Simulation summary

We ran PBEsol on MgZnHf2O6 (R3, no. 146) and found that its conventional cell volume (hexagonal axes) is 339.8 Å³ and its number of formula units Z is 3.
When Au2GeS3 (Cc, no. 9) is calculated with PBEsol, the conventional cell volume (Z = 4) is 515.2 Å³ and the volume per atom is 21.47 Å³.
We ran r²SCAN on FeCo2PdNi4 (P-4m2) and found that its conventional cell volume is 91.23 Å³ and its number of atoms in the cell is 8.
We ran r²SCAN on Hg2PdCu3 (P-3m1, no. 164) and found that its conventional cell volume is 90.12 Å³ and its number of formula units Z is 1.
We ran r²SCAN on Ba7Si21N32 (Pm) and found that its conventional cell volume is 750.6 Å³ and its number of formula units Z is 1.
When GaAlP2 (Cm, no. 8) is calculated with PBEsol, the conventional cell volume is 324.7 Å³, the number of formula units Z is 4 and the volume per atom is 20.29 Å³.
When CeNiO3 (R-3c, no. 167) is calculated with r²SCAN (remark: doubtful), the conventional cell volume (hexagonal axes, 30 atoms) is 340.8 Å³.
We ran r²SCAN on ordered Ta1.5Nb0.5Mn (P4/mmm, no. 123) and found that its conventional cell volume (6 atoms) is 92.82 Å³.